Computed values

| Crystal | Symmetry | Theory | N(E) within ~0.4 eV of EF [states/eV per atom] |
|---|---|---|---|
| orthorhombic hafnium tantalum silicide HfTa3Si2 | Fmm2 | HSE06 hybrid DFT | 0.439 |